With r2SCAN+SOC, we obtain for fluorite-type PtSn2 [Fm-3m] a unit cell volume of 271.4 Å³ and a number of atoms in the cell of 12. Calculations on the manganese niobium nitride MnNb$_{2}$N$_{3}$ [Pca2$_{1}$] with r2SCAN meta-GGA yield a unit cell volume of 265.4 Å³ and a number of formula units Z of 4. With r2SCAN+D3(BJ), we obtain for Sn$_{2}$ZrSe$_{4}$Te$_{2}$ [P$\bar{3}$m1] a unit cell volume of 252.9 Å³, a number of formula units Z of 1 and a volume per atom of 28.10 Å³. Calculations on Na$_{2}$TcPb intermetallic [P$\bar{6}$m2] with r2SCAN meta-GGA yield a unit cell volume (80 atoms) of 2025 Å³. With revPBE, we obtain for scheelite-type lead tungsten oxide [I4$_{1}$/a] a unit cell volume of 390.5 Å³, a number of formula units Z of 4 and a volume per atom of 16.27 Å³. Calculations on Cd$_{3}$Be$_{3}$Se$_{2}$Te$_{4}$ [Cm] with MACE-MPA-0 (machine-learned potential) yield a unit cell volume of 650.8 Å³, a number of formula units Z of 2 and a volume per atom of 27.12 Å³. Calculations on SbGa4As5 [Cm] with GFN1-xTB (tight binding) yield a unit cell volume of 474.0 Å³ and a number of formula units Z of 2. Calculations on Bi$_{4}$O$_{4}$Se$_{3}$ [Amm2] with r2SCAN meta-GGA yield a unit cell volume of 436.5 Å³ and a number of formula units Z of 2. With r2SCANh, we obtain for Mg$_{4}$N$_{2}$Se [R$\bar{3}$m] a unit cell volume (hexagonal axes, Z = 3) of 287.3 Å³ and a volume per atom of 13.68 Å³. With DFT (PBE), we obtain for Al$_{4}$C$_{2}$Sn [R3m] a unit cell volume (hexagonal axes) of 331.3 Å³ and a number of formula units Z of 3. Calculations on AcReN3 [Pm-3m] with r2SCAN+rVV10 yield a unit cell volume (5 atoms) of 63.15 Å³ and a volume per atom of 12.63 Å³. Calculations on Pb$_{3}$P$_{4}$O$_{13}$ [P$\bar{1}$] with r2SCAN meta-GGA yield a unit cell volume of 556.0 Å³, a number of atoms in the cell of 40 and a volume per atom of 13.90 Å³. With DFT (PBEsol), we obtain for CrGa$_{2}$Bi$_{2}$ intermetallic [Ibam] a unit cell volume of 441.6 Å³, a number of formula units Z of 4 and a volume per atom of 22.08 Å³. With PET-MAD-S 1.6 (machine-learned potential), we obtain for PdAg$_{2}$Sn intermetallic [Fm$\bar{3}$m] a unit cell volume (16 atoms) of 285.6 Å³. Calculations on the hafnium titanium oxide HfTi$_{3}$O$_{8}$ [P2/c] with HSE06 hybrid DFT yield a unit cell volume of 255.6 Å³ and a number of formula units Z of 2. Calculations on hafnium trisulphide [P2$_{1}$/m] with r2SCAN+rVV10 yield a unit cell volume (8 atoms) of 162.6 Å³ and a volume per atom of 20.33 Å³. With r2SCAN meta-GGA, we obtain for the lanthanum aluminum telluride La$_{2}$AlTe [Cmcm] a unit cell volume (16 atoms) of 519.8 Å³. With HISS, we obtain for CrIr$_{5}$ intermetallic [P$\bar{6}$2m] a unit cell volume of 79.95 Å³ and a number of formula units Z of 1. Calculations on the cesium vanadium chloride CsVCl$_{6}$ [F$\bar{4}$3m] with PET-OMat-S (machine-learned potential) yield a unit cell volume of 1144 Å³, a number of formula units Z of 4 and a volume per atom of 35.74 Å³. Calculations on nitrosyl fluoride [P2$_{1}$2$_{1}$2$_{1}$] with rVV10 yield a unit cell volume (12 atoms) of 162.2 Å³. Calculations on trilithium tantalate [I$\bar{4}$3m] with DFT (PBEsol) yield a unit cell volume of 592.7 Å³ and a number of formula units Z of 8. Calculations on MnNi$_{2}$In$_{3}$ intermetallic [P4/mmm] with PET-OMat-S (machine-learned potential) yield a unit cell volume of 97.75 Å³ and a number of formula units Z of 1. Calculations on chalcopyrite AISe [I$\bar{4}$2d] with HSE06 hybrid DFT yield a unit cell volume of 452.5 Å³ and a number of atoms in the cell of 16. With r2SCAN+rVV10, we obtain for Li2CeI6 [P-31m] a unit cell volume of 323.7 Å³, a number of formula units Z of 1 and a volume per atom of 35.97 Å³.